DFT results

Within r2SCAN meta-GGA, HfMoO5 (Cm) is found to have a volume of the unit cell (Z = 2) of 198.4 Å³ and a volume per atom of 14.17 Å³.
V4C2SnGe (P-6m2) was studied in MACE-MPA-0 (machine-learned potential), where its volume of the unit cell equals 101.9 Å³ and its number of formula units Z equals 1.
Zr3Si4C7 (R3m) was studied in DFT (PBEsol), where its volume of the unit cell (hexagonal axes, 42 atoms) equals 533.9 Å³.
Pd2CuZn5 (I4/mmm) was studied in DFT (PBEsol), where its volume of the unit cell equals 214.1 Å³ and its number of atoms in the cell equals 16.
Within GFN1-xTB (tight binding), zinc-blende GaN (F-43m) is found to have a volume of the unit cell (Z = 4) of 103.3 Å³.
ZrSi3C2Ge2 (P3m1) was studied in DFT-LDA, where its volume of the unit cell equals 234.6 Å³, its number of atoms in the cell equals 16 and its volume per atom equals 14.66 Å³.
Within r2SCAN meta-GGA, Sc3ZnC (Pm-3m) is found to have a volume of the unit cell (5 atoms) of 90.70 Å³ and a volume per atom of 18.14 Å³.
LiSc5P4S2 (R-3m) was studied in r2SCAN meta-GGA, where its volume of the unit cell (hexagonal axes) equals 672.5 Å³ and its number of atoms in the cell equals 36.
TaAu3 (P4/mmm) was studied in r2SCAN meta-GGA, where its volume of the unit cell equals 69.78 Å³, its number of formula units Z equals 1 and its volume per atom equals 17.45 Å³.
VGe2Sb (P3m1) was studied in r2SCAN+D3(BJ), where its volume of the unit cell (12 atoms) equals 270.6 Å³.
PbSnMgSe3 (C2) was studied in HSE06 hybrid DFT, where its volume of the unit cell (Z = 2) equals 310.9 Å³ and its volume per atom equals 25.91 Å³.
Within HSEsol, Cs8Sm7GaGe8Se32 (P1) is found to have a volume of the unit cell of 1734 Å³ and a number of atoms in the cell of 56.
CaLa2HfO6 (P-6m2) was studied in SevenNet-l3i5 (machine-learned potential), where its volume of the unit cell equals 163.2 Å³ and its number of formula units Z equals 1.
La3Mn2C6 (P63/m) was studied in r2SCAN meta-GGA, where its volume of the unit cell (Z = 2) equals 331.8 Å³ and its volume per atom equals 15.08 Å³.
Zr4Mo4GeSiC6 (P-6m2) was studied in r2SCAN meta-GGA, where its volume of the unit cell equals 206.4 Å³ and its number of formula units Z equals 1.
Within DFT (PBEsol), Ba2Co3O5 (Immm) is found to have a volume of the unit cell of 261.2 Å³ and a number of atoms in the cell of 20.
tetragonal TlInSe2 (I4/mcm) was studied in r2SCAN+rVV10, where its volume of the unit cell equals 445.6 Å³, its number of formula units Z equals 4 and its volume per atom equals 27.85 Å³.
C3H7BaN3O3S3 (P21/c) was studied in r2SCAN+rVV10, where its volume of the unit cell equals 978.4 Å³ and its number of atoms in the cell equals 80.
Pt2In3 (P-3m1) was studied in DFT (PBEsol), where its volume of the unit cell equals 99.15 Å³ and its number of atoms in the cell equals 5.
Within TPSSh, Rb2MgHgF6 (Fm-3m) is found to have a volume of the unit cell of 643.7 Å³ and a number of atoms in the cell of 40.
Within DFT (PBEsol), CaCd2ZnO4 (P3m1) is found to have a volume of the unit cell of 123.4 Å³ and a number of formula units Z of 1.
Within r2SCAN+rVV10, VReS4 (Pmma) is found to have a volume of the unit cell of 414.7 Å³ and a number of atoms in the cell of 24.
TlAgSe (P4/nmm) was studied in r2SCAN meta-GGA, where its volume of the unit cell (6 atoms) equals 155.1 Å³.
Within r2SCAN meta-GGA, La4RhAg2In (R-3m) is found to have a volume of the unit cell (hexagonal axes) of 649.7 Å³ and a number of formula units Z of 3.
Within vdW-DF2, AgAuCuSbSe4 (I-4) is found to have a volume of the unit cell (16 atoms) of 471.0 Å³.
Within r2SCAN meta-GGA, CaIr3Ga2 (P6/mmm) is found to have a volume of the unit cell (Z = 1) of 103.3 Å³.
CuGa2S4 (P-42m) was studied in r2SCAN meta-GGA, where its volume of the unit cell equals 142.0 Å³ and its number of atoms in the cell equals 7.
Within r2SCAN meta-GGA, AcInSi (Imma) is found to have a volume of the unit cell (12 atoms) of 331.9 Å³.
Within r2SCAN+U, Ba3Mo2O6 (I4/mmm) is found to have a volume of the unit cell (22 atoms) of 359.3 Å³ and a volume per atom of 16.33 Å³.
ordered In0.5Ga0.5S0.75Se0.25 (Pm) was studied in PET-MAD-S 1.6 (machine-learned potential), where its volume of the unit cell equals 191.1 Å³ and its number of atoms in the cell equals 8.
Within r2SCAN meta-GGA, Ti3Ir2Cu (Cmmm) is found to have a volume of the unit cell of 175.4 Å³ and a number of formula units Z of 2.
Cu5V2O10 (P-1) was studied in r2SCAN+U, where its volume of the unit cell equals 205.2 Å³ and its number of atoms in the cell equals 17.